DFT results

Formula	Space group	Theory	Remark	Formation enthalpy [eV/atom]
Mn6O7F5	P1	r2SCAN+U	-	-2.27
trigonal cesium sodium sulfide Cs2Na12S7	P-3, trigonal	r2SCAN meta-GGA	-	-1.25
orthorhombic Y-Mn-Ir-Pd compound YMn2IrPd2	Pmmm, orthorhombic	r2SCAN meta-GGA	-	-0.60
trigonal Mg3Hg3S4Se2	P3m1, trigonal	HSE06 hybrid DFT	-	-0.85
tetragonal Y2Ge3N4	I-4m2, tetragonal	r2SCAN meta-GGA	-	-0.75
rhombohedral manganese gold carbide Mn2AuC	R-3m, rhombohedral	HSE06 hybrid DFT	-	0.14
triclinic thallium actinium osmium oxide TlAc2OsO8	P-1, triclinic	r2SCAN meta-GGA	-	-2.10
orthorhombic ordered BeS0.5Te0.5	Pmc21, orthorhombic	r2SCAN-L	-	-0.73
hexagonal ruthenium molybdenum nitride Ru2Mo3N5	P-6m2, hexagonal	HSE06 hybrid DFT	doubtful: it includes the strain energy of another functional's geometry	0.18
Sc6Hf4C8Bi	R-3m	r2SCAN meta-GGA	-	-0.82
trigonal Co-Ni-Ru compound CoNiRu	P3m1, trigonal	RPA@PBEsol	doubtful: it includes the strain energy of another functional's geometry	0.14
cubic Y-Ta-Al compound YTaAl4	F-43m, cubic	HSE06 hybrid DFT	doubtful: it includes the strain energy of another functional's geometry	-0.37
cubic Mn-Cu compound MnCu3	Pm-3m, cubic	SCAN+rVV10	not the ground state	0.01
monoclinic yttrium molybdenum nitride YMo4N5	Pm, monoclinic	r2SCAN meta-GGA	-	-0.82
tetragonal Ca-Cu-Al compound CaCuAl	I4/mmm, tetragonal	DFT-LDA	-	-0.26
AgSbSe	Pmn21	DFT (PBEsol)	-	-0.04
trigonal zirconium cobalt phosphide ZrCo2P2	P-3m1, trigonal	RPA@r2SCAN	-	-0.85
orthorhombic Fe-Co compound FeCo	Amm2, orthorhombic	OFR2	doubtful: it includes the strain energy of another functional's geometry	0.20
V3Mo2Re4N8	P-6m2	r2SCAN meta-GGA	-	-0.64
hexagonal tungsten titanium carbide WTi3C4	P-6m2, hexagonal	BEEF-vdW	-	-0.14
monoclinic CaZnP2O7	P21/c, monoclinic	r2SCAN meta-GGA	-	-2.60
AgAlSnO4	I-4	r2SCAN meta-GGA	-	-1.78
Rb3BiNp2O9	P-3m1	r2SCAN meta-GGA	-	-2.52
trigonal Mg-Pd-Cd compound Mg3Pd4Cd2	P-3m1, trigonal	vdW-DF-cx	doubtful: it includes the strain energy of another functional's geometry	-0.51
monoclinic sodium barium neptunium selenide Na3Ba2NpSe6	C2/m, monoclinic	r2SCAN+rVV10	-	-1.67
monoclinic ordered CsAgHg0.5Zn0.5As	C2/m, monoclinic	r2SCAN+rVV10	-	-0.32
hexagonal hafnium vanadium germanide Hf2V3Ge	P63/mmc, hexagonal	r2SCAN meta-GGA	-	-0.32
Eu2CdZn	P4/mmm	r2SCAN meta-GGA	-	-0.34
orthorhombic scandium palladium silicide Sc2Pd3Si2	Pbam, orthorhombic	r2SCAN meta-GGA	-	-0.98
tetragonal lanthanum magnesium nitride La2MgN2	I4/mmm, tetragonal	optB86b-vdW	-	-1.15
hexagonal ordered Sc2Sn0.5Ge0.5N	P-6m2, hexagonal	r2SCAN meta-GGA	-	-1.42
rhombohedral In4AlN4Sb	R3m, rhombohedral	HSE06 hybrid DFT	doubtful: it includes the strain energy of another functional's geometry	-0.10